We ran PET-OMat-S (machine-learned potential) on BaSrH$_{3}$I (C2/m) and found that its ΔH$_{f}$ is -0.91 eV/atom.

When Ta$_{4}$GeSi (P4/mcc) is calculated with DFT-r2SCAN, the volume per atom is 16.4 Å³/atom.

When a N-for-O substitution in Bi$_{6}$ZnO$_{7}$(PO$_{4}$)$_{2}$ (C2) (Wyckoff position 4c at (0.18, 0.69, 0.85), growth conditions giving the defect its lowest formation energy) is calculated with r²SCAN with HSE06 band edges, the energy of formation for net charge +1 with the electron chemical potential at the VBM is 2.88 eV, the energy of formation for net charge 0 with the electron chemical potential at the VBM is 3.43 eV and the energy of formation for net charge -1 with the electron chemical potential at the VBM is 4.85 eV.

We ran r²SCAN+rVV10 on the cubic ZrB$_{12}$(110)/orthorhombic Na$_{2}$S$_{5}$(011) interface (remark: this method failed a lab check: work of separation) and found that its W$_{sep}$ is 1.96 J m⁻².

We ran DFT-r2SCAN on Li$_{2}$Ca$_{5}$F$_{12}$ (C2/m) and found that its hole effective mass along the b axis is 1.6 mₑ.

When YMoN$_{3}$(010) surface (C2/c) is calculated with r²SCAN+rVV10, the surface energy γ is 1.30 J m⁻².

We ran DFT-r2SCAN on Sr$_{4}$LaO(BO$_{3}$)$_{3}$ (Cm) and found that its vibrational frequency with the highest IR intensity is 1228 cm^-1, its I$_{IR}$ of the strongest band is 3270 km/mol, its total IR intensity is 12877 km/mol and its highest polar LO phonon frequency is 1323 cm^-1.

When an Au-for-Pd substitution (site 1 of 3) in Sr$_{2}$Pd$_{4}$ZnP$_{3}$ (C222) (1 in every 12 substituted) is calculated with rev-vdW-DF2 (remark: doubtful: it includes the strain energy of another functional's geometry), the substitutional energy is 0.61 eV.

When BaB$_{2}$SiSe$_{6}$ (P1) is calculated with DFT-HSE06, the minimum optical phonon frequency ω$_{min}$ at the Γ point (imaginary modes negative) is 59.13 cm^-1.

We ran DFT-PBEsol on Ti4PdAg (Cmmm) and found that its Debye temperature from elastic constants is 370.4 K.

We ran DFT-r2SCAN on Ag$_{2}$Zn$_{3}$Al$_{3}$ (R32) and found that its incompressibility is 95 GPa.

We ran DFT-r2SCAN on NaPa$_{2}$WO$_{8}$ (Cmmm) and found that its energy above hull (E$_{hull}$) is 161 meV per atom, its cohesive energy of the solid is 6.78 eV/atom, its D$_{calc}$ is 7.86 g/cm³ and its DFT+SOC formation energy is -3.085 eV/atom.

We ran r²SCAN+rVV10 on the (100) surface of RbAuSe (Cmcm) (ending in RbAuSe over RbAuSe) and found that its surface energy γ is 0.29 J m⁻².

When Heusler Co$_{2}$MnGa(110) surface (Fm$\bar{3}$m) (film 4.0 angstroms in thickness) is calculated with DFT-PBEsol, the mean distance to the closest neighbouring atom is 2.389 Å, the z$_{max}$ − z$_{min}$ of the slab's atomic positions is 2.471 Å and the minimum nearest-neighbour distance is 2.365 Å.

We ran DFT-r2SCAN on AgInGa$_{11}$ (C2/m) and found that its unscreened free-carrier plasma energy ħω_p is 6.67 eV, its smallest principal Drude plasma energy ħω_p is 6.18 eV, its energy of the lowest plasmon mode is 13.16 eV, its Q$_{LSP}$ (−ε′/ε″) at 633 nm is 1.6, its α$_{s}$ (opaque sample) is 14 % and its visible transmittance T$_{vis}$ at a film thickness of 10 nm is 10 %.

When PtNi$_{2}$Cu$_{3}$ (R$\bar{3}$m) is calculated with EAM (force field), the incompressibility is 170 GPa.